Computed values

Task: estimate the r2SCAN+rVV10 result for K<sub>5</sub>LiO<sub>2</sub>S [P4/mmm, #123].
Answer: electron density of states mass 0.51 m_e, effective density of conduction states at 300 K 9.3e+18 per cm³, distance to the next conduction band 2.26 eV, hole mass 3.7 m_e, hole density of states mass 9.8 m_e and effective density of valence states at 300 K 7.7e+20 per cm³

Q: What does r2SCAN+rVV10 give for CsIn<sub>3</sub>Br<sub>8</sub> [P-3m1, #164]?
A: The electron density of states mass is 0.51 m_e, the effective density of conduction states at 300 K is 9.2e+18 per cm³, the distance to the next conduction band is 1.26 eV, the hole mass is 3.5 m_e, the hole density of states mass is 4.6 m_e and the effective density of valence states at 300 K is 2.4e+20 per cm³.

Q: What does r2SCAN+U give for Ce<sub>2</sub>SiO<sub>4</sub>Te [Pbcm, #57]?
A: The electron density of states mass is 25 m_e, the effective density of conduction states at 300 K is 3.1e+21 per cm³, the distance to the next conduction band of its spin is 0.00 eV, the distance to the conduction bottom of the other spin is 0.76 eV, the hole mass is 2.6 m_e and the hole density of states mass is 3.7 m_e.

Q: What does r2SCAN meta-GGA give for LiCuHfSeS<sub>2</sub> [Cmcm, #63]?
A: The electron density of states mass is 0.99 m_e, the effective density of conduction states at 300 K is 2.5e+19 per cm³, the distance to the next conduction band is 0.00 eV, the hole mass is 0.51 m_e, the hole density of states mass is 1.0 m_e and the effective density of valence states at 300 K is 2.5e+19 per cm³.

Q: What does r2SCAN meta-GGA give for BiSc<sub>2</sub>NpO<sub>8</sub> [Cmmm, #65]?
A: The electron density of states mass is 4.3 m_e, the effective density of conduction states at 300 K is 2.2e+20 per cm³, the distance to the next conduction band of its spin is 1.10 eV, the hole mass is 0.53 m_e, the hole density of states mass is 4.3 m_e and the effective density of valence states at 300 K is 2.2e+20 per cm³.

Q: What does r2SCAN meta-GGA give for Cu<sub>5</sub>PSe<sub>4</sub>Cl<sub>2</sub> [Amm2, #38]?
A: The electron density of states mass is 0.24 m_e, the effective density of conduction states at 300 K is 2.9e+18 per cm³, the distance to the next conduction band is 0.99 eV, the hole mass is 1.5 m_e, the hole density of states mass is 4.1 m_e and the effective density of valence states at 300 K is 2.1e+20 per cm³.

Q: What does r2SCAN+rVV10 give for C<sub>15</sub>H<sub>13</sub>NO<sub>7</sub>S [P-1, #2]?
A: The electron density of states mass is 9.1 m_e, the effective density of conduction states at 300 K is 6.9e+20 per cm³, the distance to the next conduction band is 0.05 eV, the hole mass is 6.4 m_e, the hole density of states mass is 5.3 m_e and the effective density of valence states at 300 K is 3.1e+20 per cm³.

Task: estimate the r2SCAN+rVV10 result for Np<sub>2</sub>H<sub>2</sub>IBr<sub>3</sub> [P3m1, #156].
Answer: electron density of states mass 16 m_e, effective density of conduction states at 300 K 1.6e+21 per cm³, distance to the next conduction band of its spin 0.00 eV, distance to the conduction bottom of the other spin 0.00 eV, hole density of states mass 20 m_e and effective density of valence states at 300 K 2.2e+21 per cm³